First-principles data

- ordered In0.75Ga0.25P in P-43m, hole carriers: HSE06 with spin–orbit coupling Seebeck coefficient at 300 K and a carrier concentration of 1e+18 cm⁻³ 515 uV/K, Seebeck coefficient at 300 K and a carrier concentration of 1e+19 cm⁻³ 321 uV/K, Seebeck coefficient at 300 K and a carrier concentration of 1e+20 cm⁻³ 153 uV/K, Seebeck coefficient at 300 K and a carrier concentration of 1e+21 cm⁻³ 47 uV/K
- hafnium disulfide in P63/mmc, hole carriers: r2SCAN with spin–orbit coupling (remark: The undoped crystal's own electrons and holes change the coefficient by 10 μV/K or more up to 10¹⁸ per cm³ at 900 K, and the second set's often at heavier doping and lower temperature too. Those values hang on the gap, and on giving electrons and holes the same relaxation time. r2SCAN usually makes a gap too narrow. HSE06 gives these bands a gap of 1.82 eV) Seebeck coefficient at 300 K and a carrier concentration of 1e+18 cm⁻³ 628 uV/K, Seebeck coefficient at 300 K and a carrier concentration of 1e+19 cm⁻³ 430 uV/K, Seebeck coefficient at 300 K and a carrier concentration of 1e+20 cm⁻³ 236 uV/K, Seebeck coefficient at 300 K and a carrier concentration of 1e+21 cm⁻³ 65 uV/K